formula	symmetry	case	method	remark	magnetic moment per atom [Bohr magnetons per atom]
ordered Rb0.5K0.5CoCl4	P-1, No. 2	-	r2SCAN+U+rVV10	-	0.00
Ce2SnO2	I4/mmm, No. 139	-	r2SCAN	-	0.00
LuCo3	R-3m, No. 166	-	PBE	-	0.93
SrPuBr6	R-3, No. 148	-	r2SCAN+rVV10	-	0.50
triclinic CuWO4	P-1	-	HSE06	in its own antiferromagnetic order	0.00
Sr6Y2Al4O15	C2	-	HSE06	-	0.00
Sc2MgZr	R3m, No. 160	-	r2SCAN	-	0.03
MgNi2O4	Pbcm	-	r2SCAN+U	-	0.29
Fe2Sb3Te	Pm, No. 6	-	r2SCAN	-	0.01
FeCo4Pd	P3m1	-	AM05	-	1.56
CuFeBr2I2	P1	-	PBEsol+U	-	0.00
HgRh(SO4)2	P-1, No. 2	-	r2SCAN	-	0.00
Rh7Ga	Fm-3m, No. 225	-	r2SCAN	-	0.00
Li2SrF4	I-4, No. 82	-	r2SCAN+rVV10	-	0.00
PuRh3B2	P6/mmm	-	r2SCAN	-	0.00
Cu3Ti2Ta2O12	Pn-3, No. 201	-	r2SCAN+U	-	0.00
CaNiO3	R-3c	-	r2SCAN+U	-	0.00
Sr2LaCu4O8	Cmmm, No. 65	-	r2SCAN	-	0.00
La2Ni3Ga	P63/mmc	-	r2SCAN	-	0.05
EuNi2Ga3	Cmcm	-	r2SCAN	-	0.00
Ca3LuTi4O12	Pm	-	r2SCAN+U	-	0.05
MnPd5Zn4	P4/mmm, No. 123	-	r2SCAN	-	0.00
BaCa2	Immm	-	r2SCAN	-	0.00
Fe9Al8In4	P1, No. 1	ε_biax = +0.75% in the (100) plane	PBEsol	-	0.75